Rb₂FeV₂O₇ (space group P4̄2₁m); PBE+U (remark: another spin order may be lower); net magnetic moment: 4.00 μB/formula unit
Pb2CoTeO6 (space group R-3); r2SCAN+U; net magnetic moment: 0.00 μB/formula unit
CsCuO (space group Cmcm); r2SCAN+rVV10; net magnetic moment: 0.00 μB/formula unit
Rb3Ag(CN)2 (space group P-3m1); r2SCAN; net magnetic moment: 0.00 μB/formula unit
Cu₂Al₂TeS₃ (space group C2); r2SCAN; net magnetic moment: 0.00 μB/formula unit
MnTiF₆ (space group R3̄); r2SCAN (remark: other calculations of this phase find no net moment); net magnetic moment: 5.00 μB/formula unit
ReBr₂Cl₂ (space group P2/m); HSE06+D3; net magnetic moment: 0.00 μB/formula unit
β-ThNi₂P₂; r2SCAN; net magnetic moment: 0.00 μB/formula unit
FrMnF₃ (space group Pm3̄m); r2SCAN+U; net magnetic moment: 0.00 μB/formula unit
Mn2C (space group I4/mcm); LDA; net magnetic moment: 0.00 μB/formula unit
AgCdZnTe₃ (space group P3̄m1); r2SCAN+rVV10; net magnetic moment: 0.00 μB/formula unit
HfNbMoS₆ (space group R3); LDA (remark: not the ground state); net magnetic moment: 0.00 μB/formula unit